In the lab, CrF3 (R-3c) shows a density of 3.8 g/cm³ (rhombohedral) and a cohesive energy of 4.35 eV per atom (heats of formation). Within DFT (PBE), chromium(III) fluoride (CrF$_3$) (R$\bar{3}$c) is found to have a theoretical density of 3.60 g/cc, an energy above the convex hull of competing phases of -150 meV per atom and an E$_{coh}$ per atom of 4.55 eV/atom.

Within DFT (r2SCAN), PtF3 (R-3) is found to have a theoretical density of 7.83 g/cc, an energy above the convex hull of competing phases of 26 meV per atom and an E$_{coh}$ per atom of 3.40 eV/atom.

ordered YSc$_{0.5}$Al$_{0.5}$N$_2$ (Pmm2) was studied in PET-OMAD-S (machine-learned potential), where its minimum optical phonon frequency ω$_{min}$ at the Γ point (imaginary modes negative) equals -280.3 cm⁻¹.

In the lab, OsSe2 (Pa-3) shows a formation enthalpy of -28.7 kcal/mol, or -0.415 eV/atom (298 K). Within DFT (PBEsol), OsSe2 (Pnnm) is found to have an enthalpy of formation of -0.23 eV/atom.

Within DFT (r2SCAN), CoSr$_2$H$_6$ (Fm$\bar{3}$m) is found to have a V/N of 11.2 Å^3/atom.

Si: silicon with 1 O and 1 H added, and 1 Si removed, in charge state −1, structure f7caec was studied in PBEsol, where its relative energy (starting structure = 0) equals -0.98 eV.

Co$_5$Si$_2$B (I4/mcm) was studied in DFT (PBE), where its theoretical density equals 7.44 g/cc, its energy above the convex hull of competing phases equals 57 meV per atom, its E$_{coh}$ per atom equals 5.43 eV/atom and its density of states at the Fermi level equals 0.96 per eV per atom.

HfPbSi4N8 (R3m) was studied in DFT (PBEsol) (remark: doubtful), where its enthalpy of formation equals -0.63 eV/atom.

Ca4Mn3SnO12 (P21/c) was studied in r2SCAN+U, where its theoretical density equals 4.85 g/cc and its energy above the convex hull of competing phases equals 31 meV per atom.

chromium diphosphide (CrP$_2$) (C2/c) was studied in DFT (r2SCAN), where its enthalpy of formation equals -0.26 eV/atom.

BiOF (I4/m) was studied in hybrid DFT (HSE06), where its enthalpy of formation equals -1.64 eV/atom.

Within DFT (PBEsol), CrB-type scandium monosilicide (Cmcm) is found to have a density of states within about 0.2 eV of the Fermi energy of 0.520 states/eV per atom, an average Fermi velocity of 4.304 10⁵ m/s, an orientationally averaged unscreened plasma frequency of 3.927 eV and a directionally averaged resistivity–mean free path product of 14.67 10⁻¹⁶ Ω m².

Within hybrid DFT (HSE06), PbFCl-type CaBrF (P4/nmm) is found to have a calculated E$_g$^dir of 6.49 eV.

Within Stillinger-Weber (force field), wurtzite ZnS (P63mc) (+3% biaxial strain in the (0001) plane) is found to have an E(ε) − E(0) of 10.56 meV per atom and an average of the two in-plane principal stresses (tension taken as positive) of 3.063 GPa.

GaCsO$_2$ (I$\bar{4}$2d) (gap: HSE06, wavelength: 589, thickness: 500) was studied in r2SCAN with independent particles and HSE06's gap, where its high-frequency dielectric constant ε$_∞$ in the independent-particle approximation equals 3.17.

Within RPBE, Pb$_3$Zn (Pm$\bar{3}$m) (remark: doubtful) is found to have a density of states within about 0.4 eV of the Fermi energy of 0.525 states/eV per atom.

Ta$_2$O$_3$Cl$_3$ (P4/mmm) was studied in hybrid DFT (HSE06), where its calculated E$_g$^dir equals 1.87 eV.

ordered RbAt$_3$I$_{0.5}$Br$_{0.5}$ (P1) was studied in r2SCAN, of the electrons alone, at long wavelengths, where its birefringence equals 0.877 and its n equals 2.246.

Within rev-vdW-DF2, Ag2CuAl (P3m1) is found to have a density of states within about 0.2 eV of the Fermi energy of 0.284 states/eV per atom and an average Fermi velocity of 8.819 10⁵ m/s.

Within r2SCAN, for the best-conducting or the mean polarisation, Re$_2$WZr (Fm$\bar{3}$m) is found to have a lowest plasmon resonance energy (max-conductivity or avg. polarization) of 15.24 eV.

calcium metaborate(I) was studied in hybrid DFT (HSE06), where its calculated E$_g$^dir equals 7.38 eV.

Within DFT (r2SCAN), Sn$_2$AgLa (P4/mmm) is found to have an ω$_p$,min over all directions of 4.92 eV, an ω$_p$ (maximum over directions) of 5.25 eV, an rms Fermi velocity of 7.70 10⁵ m/s, an electron mean free path–resistivity product λρ_0 of 15.7 10⁻¹⁶ Ω m², a best-axis ρλ product of 14.3 10⁻¹⁶ Ω m² and a highest ρλ among the transport axes of 16.5 10⁻¹⁶ Ω m².

Cu$_3$Li$_2$NaO$_6$ (C2/m) was studied in hybrid DFT (HSE06), where its enthalpy of formation equals -1.01 eV/atom.

Within r2SCAN+U, quadruple perovskite Mn$_7$NaO$_{12}$ (Im$\bar{3}$) is found to have a maximum atomic magnetic moment μ$_{max}$ of 3.42 μB, a net magnetization of 1.54 T, a Fermi-level spin polarization magnitude of 100 % and an energy gain of the FM state over the most stable alternative spin configuration of 36 meV per magnetic atom.

Within vdW-DF-cx, sphalerite-type cadmium selenide (+1.6% (001) biaxial strain, out-of-plane dimension fixed) is found to have an E(ε) − E(0) of 4.020 meV per atom and an average of the two in-plane principal stresses (tension taken as positive) of 1.586 GPa.

molybdenum diphosphide (MoP$_2$) (Cmc2$_1$) was studied in DFT (PBEsol), where its phonon-limited resistivity along the most conductive direction at 300 K equals 29.69 μΩ-cm, its electrical resistivity anisotropy ratio (max/min) equals 1.96, its electron-phonon resistivity at 77 K in the Ziman approximation equals 2.92 μΩ-cm, its phonon-limited temperature coefficient of resistivity α (300 K) equals 0.43 % per K, its Drude relaxation time at 300 K equals 29.2 fs and its Drude plasma frequency ω$_p$ from PBEsol equals 2.02 eV.

KMn2O4 (C2/m) was studied in r2SCAN+U, where its maximum atomic magnetic moment μ$_{max}$ equals 3.35 μB and its net magnetization equals 0.86 T.

ordered Mg$_{0.5}$Zn$_{0.5}$ (Pmma) was studied in LAK (remark: doubtful: it includes the strain energy of another functional's geometry), where its mixing enthalpy (reference states: Zn and Mg, both in space group P63/mmc) equals -72.56 meV per atom.

Within HSEsol, Na$_2$RbAs (Pmmn) is found to have a magnetic moment of 0.00 μB/atom.

Within DFT (r2SCAN), CuCaNa$_2$H$_5$ (I4/mcm) is found to have a theoretical density of 2.53 g/cc and an E$_{coh}$ per atom of 2.57 eV/atom.

Within DFT (r2SCAN), CdAgNaS$_2$ (P3m1) (remark: without LO-TO splitting) is found to have a highest optical phonon frequency at Γ of 237 cm⁻¹.

Experimentally, Mg2Si (Fm-3m) has a smallest direct gap of 2.17 eV. Within B3LYP, magnesium silicide (Mg$_2$Si) (Fm$\bar{3}$m) is found to have a calculated minimum direct band gap of 3.089 eV.